Calculated properties

Crystal, Space group, Functional, Superconducting temperature at other mu star (0.10) [K], Superconducting temperature at other mu star (0.16) [K]
LaMg2Ni, Cmcm, r2SCAN, 1.6, 0.57